First-principles data

Within HSE06 with spin–orbit coupling, Ag2HgGeTe4 [I-4] is found to have a conductivity-to-relaxation-time ratio (undoped, a direction, 300 K) of 0.0016 ×10¹⁸ per Ω m s, a conductivity-to-relaxation-time ratio (undoped, a direction, 600 K) of 0.099 ×10¹⁸ per Ω m s, a conductivity-to-relaxation-time ratio (undoped, a direction, 900 K) of 0.46 ×10¹⁸ per Ω m s, an intrinsic σ/τ along c at 300 K of 0.0017 ×10¹⁸ per Ω m s, an intrinsic σ/τ along c at 600 K of 0.10 ×10¹⁸ per Ω m s and an intrinsic σ/τ along c at 900 K of 0.45 ×10¹⁸ per Ω m s. Within r2SCAN with spin–orbit coupling, CuAlSnSe4 [I-4] (remark: The undoped crystal's own electrons and holes change the coefficient by 10 μV/K or more up to 10¹⁸ per cm³ at 900 K, and the second set's often at heavier doping and lower temperature too. Those values hang on the gap, and on giving electrons and holes the same relaxation time. r2SCAN usually makes a gap too narrow. HSE06 gives these bands a gap of 1.52 eV) is found to have an undoped conductivity σ divided by scattering time τ at 600 K of 0.00082 ×10¹⁸ per Ω m s and an undoped conductivity σ divided by scattering time τ at 900 K of 0.030 ×10¹⁸ per Ω m s. Within r2SCAN with spin–orbit coupling, AuRhS2 [R-3m] (remark: The undoped crystal's own electrons and holes change the coefficient by 10 μV/K or more up to 10¹⁸ per cm³ at 600 K and up to 10¹⁹ at 900 K, and the second set's often at heavier doping and lower temperature too. Those values, of which some even have their sign reversed, hang on the gap, and on giving electrons and holes the same relaxation time. r2SCAN usually makes a gap too narrow. HSE06 gives these bands a gap of 1.53 eV) is found to have a conductivity-to-relaxation-time ratio (undoped, a direction, 600 K) of 0.0039 ×10¹⁸ per Ω m s, a conductivity-to-relaxation-time ratio (undoped, a direction, 900 K) of 0.11 ×10¹⁸ per Ω m s, an intrinsic σ/τ along c at 600 K of 0.0074 ×10¹⁸ per Ω m s and an intrinsic σ/τ along c at 900 K of 0.21 ×10¹⁸ per Ω m s. BaAg2SnTeS3 [P1] was studied in r2SCAN with spin–orbit coupling (remark: The undoped crystal's own electrons and holes change the coefficient by 10 μV/K or more up to 10¹⁸ per cm³ at 900 K, and the second set's often at heavier doping and lower temperature too. Those values hang on the gap, and on giving electrons and holes the same relaxation time. r2SCAN usually makes a gap too narrow. HSE06 gives these bands a gap of 1.31 eV), where its undoped conductivity σ divided by scattering time τ at 600 K equals 0.0010 ×10¹⁸ per Ω m s and its undoped conductivity σ divided by scattering time τ at 900 K equals 0.029 ×10¹⁸ per Ω m s. Within HSE06 with spin–orbit coupling, Ba3P4 [Fdd2] is found to have an undoped conductivity σ divided by scattering time τ at 600 K of 0.00012 ×10¹⁸ per Ω m s and an undoped conductivity σ divided by scattering time τ at 900 K of 0.0086 ×10¹⁸ per Ω m s. Ba2Bi2O2Se3 [C2/m] was studied in r2SCAN with spin–orbit coupling (remark: The undoped crystal's own electrons and holes change the coefficient by 10 μV/K or more up to 10¹⁸ per cm³ at 900 K, and the second set's often at heavier doping and lower temperature too. Those values hang on the gap, and on giving electrons and holes the same relaxation time. r2SCAN usually makes a gap too narrow. HSE06 gives these bands a gap of 1.42 eV), where its intrinsic conductivity normalised by the scattering time τ along the axis of highest σ at 600 K equals 0.00020 ×10¹⁸ per Ω m s, its intrinsic conductivity normalised by the scattering time τ along the axis of highest σ at 900 K equals 0.017 ×10¹⁸ per Ω m s, its undoped electrical conductivity over relaxation time along the second principal axis at 600 K equals 8.4e-05 ×10¹⁸ per Ω m s, its undoped electrical conductivity over relaxation time along the second principal axis at 900 K equals 0.0065 ×10¹⁸ per Ω m s, its σ_3/τ (undoped, 600 K) equals 2.3e-05 ×10¹⁸ per Ω m s and its σ_3/τ (undoped, 900 K) equals 0.0017 ×10¹⁸ per Ω m s. Within HSE06 with spin–orbit coupling, AgMg2InTe4 [I-42m] is found to have a conductivity-to-relaxation-time ratio (undoped, a direction, 900 K) of 6.2e-05 ×10¹⁸ per Ω m s and an intrinsic σ/τ along c at 900 K of 5.1e-05 ×10¹⁸ per Ω m s. CsLuCdTe3 [Cmcm] was studied in r2SCAN with spin–orbit coupling, where its undoped conductivity σ divided by scattering time τ at 900 K equals 0.00030 ×10¹⁸ per Ω m s.